Simulation summary

Compound; Space group; Method; Cell volume (20 atoms) [Å³]
Zr6Se3S; Amm2; rVV10; 438.5